DFT results

compound; space group; case; lab value; functional; remark; result
AuTl5Cl4; I4/m; -; -; r2SCAN+rVV10; -; "mean Bader atomic volume of thallium 29.8 Å3; mean Bader atomic volume of gold 31.8 Å3; mean Bader atomic volume of chlorine 30.6 Å3"
K3Ge(OH)S3·H2O; P-1; -; -; r2SCAN; -; "stiffness coefficient c24 -3.4 GPa; stiffness coefficient c25 1.3 GPa; stiffness coefficient c26 1.4 GPa; stiffness coefficient c34 2.8 GPa; stiffness coefficient c35 -0.1 GPa; stiffness coefficient c36 -0.1 GPa"
cubic TaC(100)/trirutile ZnSb2O6(100); -; -; -; r2SCAN+rVV10; this method failed a lab check: work of separation; work of separation W_sep 2.30 J m⁻²
Sr5Sb2OS; P4/mmm; -; -; r2SCAN+rVV10 shifted to the HSE06 gap; -; "calculated excess of the optical onset over the energy gap 0.03 eV; direct absorption edge (α = 10 μm⁻¹) 2.48 eV; linear absorption coefficient (direct transitions, 589 nm) 4.1 per μm; ideal solar cell efficiency for a 0.5 μm thick absorber with direct absorption only 28.7 %"
SnAuCu2; Ama2; -; -; r2SCAN; -; "L* (CIELAB colour) 85; CIELAB a* -1; CIELAB b* 4; C* (CIELAB color) 4"
SmH3; P-3c1; p-type carriers; -; HSE06; -; "Seebeck coefficient at 300 K and a carrier concentration of 1e+18 cm⁻³ 352 μV K⁻¹; Seebeck coefficient at 300 K and a carrier concentration of 1e+19 cm⁻³ 167 μV K⁻¹; Seebeck coefficient at 300 K and a carrier concentration of 1e+20 cm⁻³ 46 μV K⁻¹"
Ni2CoSi6; C2/m; (100) slab, 7.6 Å thick layer; -; LDA; -; WF 5.12 eV
chalcopyrite AlAgSe2; -; -; band gap 2.55 eV (chalcopyrite); HSE06; -; calculated energy gap 2.33 eV